DFT results

| crystal | symmetry | functional | remark | result |
|---|---|---|---|---|
| monoclinic ordered PtGe0.25Si0.75 | Pm, no. 6 | DFT (PBE) | - | conventional cell volume (8 atoms) 126.1 Å³ |
| rhombohedral K3SbTe3 | R3m, no. 160 | MS2 | - | conventional cell volume (hexagonal axes) 827.5 Å³; number of formula units Z 3 |
| RbSrMg4 | F-43m | mBEEF | - | conventional cell volume (Z = 4) 810.1 Å³; volume per atom 33.76 Å³ |
| monoclinic TiK2F4Cl2 | C2/m, no. 12 | hybrid DFT (HSE06) | - | conventional cell volume (18 atoms) 364.9 Å³ |
| tetragonal WHfO5 | I4mm, no. 107 | LDA+U | - | conventional cell volume (Z = 2) 264.5 Å³ |
| cubic KCl2 | Fm-3m, no. 225 | vdW-DF-cx | - | conventional cell volume 381.9 Å³; number of atoms in the cell 12; volume per atom 31.82 Å³ |
| InGaN2 | P-4m2 | DFT (r2SCAN) | - | conventional cell volume (4 atoms) 53.45 Å³ |
| hexagonal SnSi2 | P6/mmm, no. 191 | PET-MAD-S 1.6 (machine-learned potential) | doubtful: it relaxed to a cell whose proportions differ from the given one's by over 8% | conventional cell volume 61.21 Å³; number of atoms in the cell 3 |
| Zn4SnP2S3 | I-4m2 | HSEsol | - | conventional cell volume 409.8 Å³; number of formula units Z 2 |
| orthorhombic Ag3SbS4 | Pmn21, no. 31 | DFT (r2SCAN) | - | conventional cell volume 387.4 Å³; number of formula units Z 2 |
| trigonal Al2ScBN4 | P3m1, no. 156 | r2SCAN+SOC | - | conventional cell volume 82.46 Å³; number of formula units Z 1; volume per atom 10.31 Å³ |
| monoclinic Ga4N2PAs | Cm, no. 8 | DFT (PBEsol) | - | conventional cell volume 257.0 Å³; number of formula units Z 2; volume per atom 16.06 Å³ |
| rhombohedral Au8Ag3Sr | R3m, no. 160 | DFT (r2SCAN) | - | conventional cell volume (hexagonal axes) 716.8 Å³; number of formula units Z 3 |
| HfSiC2 | Cm | PET-MAD-S 1.6 (machine-learned potential) | - | conventional cell volume 419.2 Å³; number of formula units Z 8 |
| rock-salt CaSe | Fm-3m | PET-OMat-S (machine-learned potential) | - | conventional cell volume (Z = 4) 212.6 Å³; volume per atom 26.57 Å³ |
| trigonal Zn6S5Se | P3m1, no. 156 | PET-MAD-S 1.6+D3(BJ) (machine-learned potential) | - | conventional cell volume (Z = 1) 237.2 Å³; volume per atom 19.77 Å³ |